Q: What does r2SCAN+D4 give for HgHI (space group P4/nmm)?
A: The volume of the conventional unit cell (Z = 2) is 190.2 Å³ and the volume per atom is 31.70 Å³.

Q: What does DFT (PBEsol) give for Mg$_2$Cu$_3$Zn (space group P6$_3$/mmc, #194)?
A: The volume of the conventional unit cell (Z = 2) is 170.9 Å³.

Task: estimate the PBEsol+D3 result for 3C-SiC (space group F-43m).
Answer: volume of the conventional unit cell 83.33 Å³ and number of formula units Z 4

Q: What does rev-vdW-DF2 give for hexagonal GeSb$_4$Te$_7$ (space group P-3m1, #164)?
A: The volume of the conventional unit cell is 379.5 Å³ and the number of atoms in the cell is 12.

Task: estimate the vdW-DF3-opt1 result for TeOCl4 (space group I4/m).
Answer: volume of the conventional unit cell (Z = 2) 277.1 Å³

Q: What does r2SCAN meta-GGA give for Pd$_2$Si (space group P-62m, #189)?
A: The volume of the conventional unit cell is 127.0 Å³ and the number of formula units Z is 3.

Q: What does r2SCAN+rVV10 give for C6H7N3O (space group C2/c)?
A: The volume of the conventional unit cell (136 atoms) is 1175 Å³ and the volume per atom is 8.640 Å³.

Task: estimate the HISS result for PtNi3Al4 (space group Im-3m).
Answer: volume of the conventional unit cell 198.6 Å³ and number of formula units Z 2

Q: What does r2SCAN meta-GGA give for MgBe(SeO4)2 (space group P-4)?
A: The volume of the conventional unit cell is 181.8 Å³ and the number of atoms in the cell is 12.

Q: What does r2SCAN+rVV10 give for Ge$_2$As$_2$Te$_5$ (space group P-3m1, #164)?
A: The volume of the conventional unit cell is 245.6 Å³ and the number of atoms in the cell is 9.

Q: What does r2SCAN meta-GGA give for CaAg2Al (space group R-3m)?
A: The volume of the conventional unit cell (hexagonal axes) is 265.6 Å³ and the number of atoms in the cell is 12.

Q: What does DFT (PBE) give for Ag?
A: The volume of the conventional unit cell is 71.34 Å³, the number of atoms in the cell is 4 and the volume per atom is 17.83 Å³.